Computed values

Zr3SnN in Pm-3m; r2SCAN meta-GGA; volume of the unit cell 92.10 Å³; number of atoms in the cell 5; volume per atom 18.42 Å³
SiGe in I-4m2; GFN1-xTB (tight binding); volume of the unit cell 71.56 Å³; number of atoms in the cell 4; volume per atom 17.89 Å³
HfS in P63mc; revPBE; volume of the unit cell 85.04 Å³; number of atoms in the cell 4
chalcopyrite GaAlAs<sub>2</sub>; PET-OMat-S+D3(BJ) (machine-learned potential); volume of the unit cell 365.7 Å³; number of formula units Z 4
DyCrO3 in Pnma; r2SCAN+U; volume of the unit cell 218.2 Å³; number of formula units Z 4
Sc<sub>4</sub>ZrAg in P4/mmm, #123; r2SCAN meta-GGA; volume of the unit cell 138.5 Å³; number of atoms in the cell 6
cubic Tl<sub>2</sub>Cd<sub>2</sub>(SO<sub>4</sub>)<sub>3</sub>; r2SCAN+D4; volume of the unit cell 1094 Å³; number of atoms in the cell 76; volume per atom 14.39 Å³
FeCoB in Fmmm; MACE-MPA-0 (machine-learned potential); volume of the unit cell 212.7 Å³; number of atoms in the cell 24